{"formula": "CaLaIn4", "sg": "Imm2", "case": "-3% uniaxial strain along [100]", "xc": "r²SCAN+D3(BJ)-ATM", "V/N [A^3/atom]": 27.2}